Simulation summary

HSE12s gives LaAu2SbAs [P4/nmm] a cell volume of 235.4 Å³ and a number of atoms in the cell of 10.